Calculated properties

Calculations on Ti<sub>2</sub>Mn<sub>3</sub>Si<sub>4</sub> [Cmce, no. 64] with r²SCAN yield a mean Bader basin volume V<sub>Bader</sub> of Ti of 10.3 Å3, a mean Bader basin volume V<sub>Bader</sub> of Mn of 12.5 Å3 and a mean Bader basin volume V<sub>Bader</sub> of Si of 15.3 Å3.
Calculations on Mg3MoH6 [R-3] with r²SCAN yield a mean Bader basin volume V<sub>Bader</sub> of Mg of 5.8 Å3, a mean Bader basin volume V<sub>Bader</sub> of Mo of 20.9 Å3 and a mean Bader basin volume V<sub>Bader</sub> of H of 9.4 Å3.